At the r2SCAN level, Ni2ZnSi (Fm-3m) shows a density of 7.87 g/cm³, an energy above competing phases of 61 meV/atom, a cohesive energy of 4.21 eV/atom and a states at Fermi level of 0.41 per eV per atom.

At the r2SCAN level, Sc6InGaN8 (R3m) shows a density of 5.210 g/cm³, a mean distance to the nearest neighbour of 2.234 Å, a lattice constant a of 3.184 Å, a lattice constant c of 61.68 Å and a mean distance from the Ga site to its 6 nearest neighbours of 2.182 Å.

According to r2SCAN, RbNdTa2O6 (R-3m) has a density of 7.38 g/cm³, an energy above competing phases of 317 meV/atom and a states at Fermi level of 0.16 per eV per atom.

According to r2SCAN+rVV10, Sc4Se3STe2 (Cm) has a density of 4.650 g/cm³, a mean distance to the nearest neighbour of 2.714 Å, a lattice constant a of 19.32 Å, a lattice constant b of 3.889 Å, a lattice constant c of 6.739 Å and a β of the conventional cell of 96.66 °.

According to r2SCAN+U, orthorhombic Cr2Mo3O12 has a density of 3.55 g/cm³ and an energy above competing phases of -21 meV/atom.

According to r2SCAN, LaTcO5 (P4/nmm) has a density of 4.26 g/cm³, an energy above competing phases of 25 meV/atom and a cohesive energy of 5.78 eV/atom.

According to r2SCAN, Li4Mn4CN2S (Pnc2) has a density of 3.68 g/cm³, an energy above competing phases of 98 meV/atom and a cohesive energy of 3.89 eV/atom.

According to r2SCAN, Mn3Cu4Te (Amm2) has a density of 7.75 g/cm³, an energy above competing phases of 235 meV/atom, a cohesive energy of 3.40 eV/atom and a states at Fermi level of 0.23 per eV per atom.

At the r2SCAN+rVV10 level, RbPd2Te3 (R-3m) shows a density of 6.18 g/cm³, an energy above competing phases of 9 meV/atom and a cohesive energy of 3.48 eV/atom.

According to r2SCAN+rVV10, MgGaAt5 (C2/m) has a density of 6.14 g/cm³ and an energy above competing phases of 51 meV/atom.

According to r2SCAN, CuCrTi2S6 (Cm) has a density of 3.60 g/cm³, an energy above competing phases of 52 meV/atom and a cohesive energy of 4.65 eV/atom.

According to r2SCAN, Y4SiTe4 (I4/m) has a density of 5.19 g/cm³, an energy above competing phases of 156 meV/atom, a cohesive energy of 4.73 eV/atom and a states at Fermi level of 0.31 per eV per atom.

According to r2SCAN, Sr3AgNb3O11 (Cmc2_1) has a density of 5.25 g/cm³ and a cohesive energy of 6.19 eV/atom.

According to r2SCAN, Cs2YAuBi2 (Ibam) has a density of 6.23 g/cm³, an energy above competing phases of 133 meV/atom and a cohesive energy of 2.86 eV/atom.

According to r2SCAN, Ti5Si4 (P41212) has a density of 4.30 g/cm³, an energy above competing phases of -21 meV/atom, a cohesive energy of 5.50 eV/atom and a states at Fermi level of 0.60 per eV per atom. As measured, it has a density of 4.25 g/cm³ (tetragonal).

According to r2SCAN, Ba2Ga3Ge (P3m1) has a density of 5.42 g/cm³, a cohesive energy of 3.36 eV/atom and a states at Fermi level of 0.349 per eV per atom.

At the r2SCAN+U level, Ti4CO5 (C2/m) shows a density of 4.30 g/cm³.

According to r2SCAN, BaSn2 (P6_3/mmc) has a density of 5.738 g/cm³, a mean distance to the nearest neighbour of 3.135 Å, a lattice constant a of 4.685 Å, a lattice constant c of 11.41 Å and a mean distance from the Sn site to its 10 nearest neighbours of 3.707 Å.

At the r2SCAN level, LaRhWO6 (P2_1/m) (NM calculation) shows a density of 7.35 g/cm³ and a cohesive energy of 6.20 eV/atom.

According to r2SCAN+rVV10, Ba2ZrSe2S2 (I4/mmm) has a density of 4.82 g/cm³, an energy above competing phases of -25 meV/atom and a cohesive energy of 5.36 eV/atom.

According to r2SCAN, C15b Laves phase MgCu4Sn has a density of 7.73 g/cm³, an energy above competing phases of -23 meV/atom, a cohesive energy of 3.54 eV/atom and a states at Fermi level of 0.14 per eV per atom.

At the r2SCAN level, Ga2SiO3 (P1) (NM calculation) shows a density of 4.12 g/cm³, a cohesive energy of 5.14 eV/atom and a states at Fermi level of 0.059 per eV per atom.

According to r2SCAN+rVV10, amorphous Ge32Si18Te50 (at.%) (remark: a learned potential made the glass) has a density of 4.925 g/cm³, a Young's modulus of 28.884 GPa, a mean coordination of 3.000, a mean bond length of 2.586 Å and a formation energy of 0.066 eV/atom.

At the r2SCAN level, Zn2Ga2O5 (C2/m) shows a density of 6.36 g/cm³, an energy above competing phases of 87 meV/atom and a cohesive energy of 4.38 eV/atom.

According to r2SCAN+U, RaGdCuO2(BO3) (P4bm) has a density of 7.73 g/cm³ and a formation energy with spin-orbit coupling of -2.748 eV/atom.

According to r2SCAN+rVV10, amorphous (SiO2)0.526(MgO)0.421(Li2O)0.053 (remark: a learned potential made the glass) has a density of 2.610 g/cm³, a Young's modulus of 80.907 GPa, a mean coordination of the cations of 4.275, a mean bond length of 1.832 Å and a formation energy of -2.946 eV/atom.

At the r2SCAN level, HfFeZn2 (Fm-3m) shows a density of 9.98 g/cm³, an energy above competing phases of 150 meV/atom, a cohesive energy of 3.57 eV/atom and a states at Fermi level of 0.41 per eV per atom.

According to r2SCAN, BeSeO4 (I-4) has a density of 3.27 g/cm³, an energy above competing phases of -63 meV/atom and a cohesive energy of 4.38 eV/atom.

At the r2SCAN level, Sc2O(TeO3)2 (C2/c) shows a density of 4.53 g/cm³.

According to HSE06, LiAgZnBr4 (I-4) has a density of 3.990 g/cm³, a mean distance to the nearest neighbour of 2.494 Å, a lattice constant a of 5.808 Å, a lattice constant c of 12.33 Å, a mean distance from Ag to its 4 nearest neighbours of 2.718 Å and a mean distance from Li to its 4 nearest neighbours of 2.560 Å.

According to r2SCAN+U, VWO5 (P-1) has a density of 6.77 g/cm³ and an energy above competing phases of 25 meV/atom.

At the r2SCAN level, Pt2NiRu5 (I4/mmm) shows a density of 14.54 g/cm³, a mean distance to the nearest neighbour of 2.633 Å, a lattice constant a of 3.769 Å, a lattice constant c of 15.34 Å and a mean distance from the Pt site to its 12 nearest neighbours of 2.728 Å.